With r2SCAN meta-GGA, we obtain for intermetallic YPdAg (I4mm, tetragonal) a reflectance (450 nm) of 34 %, a reflectance (550 nm) of 30 %, a reflectance (633 nm) of 46 % and a reflectance (650 nm) of 50 %.

With r2SCAN+U shifted to the HSE06 gap, we obtain for Na5LiFe2(CO3)2(PO4)2 (Pm) a refractive index at 589 nm (along b) of 1.57, a refractive index at 589 nm (along a) of 1.63 and a refractive index at 589 nm (along c) of 1.65.

Calculations on luzonite-type Ga3InP4 (P-43m, cubic) (for T = 300 K) with r2SCAN meta-GGA yield a frequency below which heat is carried (50%) of 58 cm-1 and a frequency below which heat is carried (90%) of 102 cm-1.

Calculations on Ag2BaSiSe2S2 (C2, monoclinic) with r2SCAN+rVV10 yield an elastic constant (C44) of 22.2 GPa, an elastic constant (C55) of 21.4 GPa, an elastic constant (C66) of 22.0 GPa, an elastic constant (C15) of -11.3 GPa, an elastic constant (C25) of -9.4 GPa and an elastic constant (C35) of -13.0 GPa.

With HSE06 hybrid DFT, we obtain for BaHfAsPO8 (Cm) (+2.4% biaxial strain in the (100) plane, other dimensions held) a calculated smallest direct gap of 6.342 eV, an energy relative to the unstrained cell of 8.919 meV/atom and a mean in-plane stress, positive in tension of 3.973 GPa.

Calculations on Ti3NbAl2C2 (titanium niobium aluminum carbide) (R-3m, rhombohedral) (ISPIN = 1) with r2SCAN meta-GGA yield a calculated band gap of 0.00 eV.

Calculations on C10H8Br2Fe (P21, monoclinic) with HSE06 hybrid DFT yield a calculated least direct gap of 4.88 eV and a calculated band gap with spin-orbit coupling of 4.77 eV.

Calculations on Y4Co2InGe4 (C2/m) with r2SCAN meta-GGA yield a field gradient Vzz (Co) of -5.29 ×10²¹ V/m², a field gradient's asymmetry (Co) of 0.95, a quadrupole coupling size (Co) of 53.7 MHz, a highest NQR line (Co) of 10.4 MHz, a field gradient Vzz (In) of -9.69 ×10²¹ V/m² and a field gradient's asymmetry (In) of 0.47.

With r2SCAN+SOC, we obtain for holes in HfAuIn (F-43m) (remark: The undoped crystal's own electrons and holes change the coefficient by 10 μV/K or more up to 10¹⁹ per cm³ at 600 K and up to 10²⁰ at 900 K, and the second set's often at heavier doping and lower temperature too. Those values, of which some even have their sign reversed, hang on the gap, and on giving electrons and holes the same relaxation time. HSE06 gives these bands a gap of 0.51 eV) a Seebeck coefficient at 900 K (doping 1e+18 per cm³) of -148 μV/K, a Seebeck coefficient at 900 K (doping 1e+19 per cm³) of -64 μV/K, a Seebeck coefficient at 900 K (doping 1e+20 per cm³) of 264 μV/K and a Seebeck coefficient at 900 K (doping 1e+21 per cm³) of 139 μV/K.

Calculations on AgPbCuTe3 (silver lead copper telluride) (P21/m, monoclinic) with r2SCAN+rVV10 yield a formation energy of -0.12 eV/atom.

With r2SCAN meta-GGA, we obtain for YCu2F8 (yttrium copper fluoride) (I422, tetragonal) a volume of 13.1 Å³/atom.

Calculations on intermetallic Ba2PtAu3Sn4 (P-4m2, tetragonal) with r2SCAN meta-GGA yield a width of hyperbolic range of 0.00 eV and a mean interband ε2 from 800 to 2500 nm of 28.

With r2SCAN meta-GGA, we obtain for SrSi7N10 (Pc) a mean on site force constant (Sr) of 49 N/m, a mean on site force constant (Si) of 595 N/m and a mean on site force constant (N) of 441 N/m.

Calculations on a (24-1)-oriented surface of Dy2GeSe (C2/c, monoclinic) with r2SCAN meta-GGA yield a work function of 3.76 eV.

Calculations on Y2MoSiO8 (I-4) with r2SCAN meta-GGA yield a calculated band gap of 2.65 eV.

With r2SCAN meta-GGA, we obtain for Ir5Pt3 (P4/mmm) (at 7.5 GPa) a calculated band gap of 0.00 eV.